At the DFT (PBEsol) level, HgSiCl6 in R-3 shows a unit-cell volume (hexagonal axes) of 531.8 Å³ and a number of formula units Z of 3.
At the r²SCAN+SOC level, AuAgTa2Zr2 in P4mm shows a unit-cell volume (6 atoms) of 114.8 Å³.
According to DFT (PBEsol), AlPt6Hf in Amm2 has a unit-cell volume of 729.7 Å³, a number of atoms in the cell of 48 and a volume per atom of 15.20 Å³.
According to PET-OMat-S (machine-learned potential), VNiTe4 in P21/m has a unit-cell volume (Z = 2) of 311.4 Å³ and a volume per atom of 25.95 Å³.
According to r²SCANh, chalcopyrite AlAgS2 has a unit-cell volume of 339.4 Å³ and a number of atoms in the cell of 16.
At the r2SCAN meta-GGA level, Zr32GeTe31 in Cm shows a unit-cell volume of 3156 Å³ and a number of atoms in the cell of 128.
According to r²SCAN+rVV10, SnKAs in P63mc has a unit-cell volume (6 atoms) of 186.0 Å³ and a volume per atom of 31.00 Å³.
According to MACE-MPA-0 (machine-learned potential), NiTiSi in P4/nmm has a unit-cell volume of 80.56 Å³ and a number of formula units Z of 2.
At the DFT (PBEsol) level, Al2Mn2La2C in C2/m shows a unit-cell volume of 263.6 Å³ and a number of formula units Z of 2.
According to HSE06 hybrid DFT, NbS in Cm has a unit-cell volume of 130.4 Å³, a number of atoms in the cell of 8 and a volume per atom of 16.30 Å³.
According to DFT (PBEsol), CrAs2 in P-6m2 has a unit-cell volume (Z = 1) of 50.22 Å³ and a volume per atom of 16.74 Å³.
At the PET-OMat-S (machine-learned potential) level, V3HfC4 in Pmm2 shows a unit-cell volume of 99.66 Å³ and a number of formula units Z of 1.
According to PET-OMAD-S (machine-learned potential), Mg2Sn2As3 in R3m has a unit-cell volume (hexagonal axes) of 479.7 Å³, a number of atoms in the cell of 21 and a volume per atom of 22.84 Å³.
At the r2SCAN meta-GGA level, PbGeO4 in I41/a shows a unit-cell volume of 271.2 Å³, a number of formula units Z of 4 and a volume per atom of 11.30 Å³.
At the WC level, Ga4AlInPAs5 in Cm shows a unit-cell volume (Z = 2) of 567.4 Å³ and a volume per atom of 23.64 Å³.
At the rSCAN level, α-YbH2 shows a unit-cell volume of 130.9 Å³ and a number of formula units Z of 4.
At the MACE-MPA-0 (machine-learned potential) level, CuO2 in P42/mnm shows a unit-cell volume of 58.20 Å³, a number of atoms in the cell of 6 and a volume per atom of 9.701 Å³.
According to r2SCAN meta-GGA, Au2PdIn in P4/mmm has a unit-cell volume of 69.84 Å³ and a number of atoms in the cell of 4.
According to SevenNet-l3i5 (machine-learned potential), SnPbBi2O6 in P4/mmm has a unit-cell volume of 151.7 Å³ and a number of formula units Z of 1.
According to DFT (PBEsol), ZnBeTe2 in P-4m2 has a unit-cell volume of 99.45 Å³, a number of atoms in the cell of 4 and a volume per atom of 24.86 Å³.
At the r²SCAN+U level, RhNiO2 in Pmmm shows a unit-cell volume of 43.12 Å³, a number of atoms in the cell of 4 and a volume per atom of 10.78 Å³.
At the MACE-MPA-0 (machine-learned potential) level, zinc-blende CrP shows a unit-cell volume (8 atoms) of 152.8 Å³.
According to r²SCAN+D3(BJ), ordered In0.5Ga0.5S in P-3m1 has a unit-cell volume (8 atoms) of 191.1 Å³ and a volume per atom of 23.89 Å³.
At the DFT (PBE) level, MgNa4Te2Cl2 in I4/mmm shows a unit-cell volume (Z = 2) of 475.4 Å³.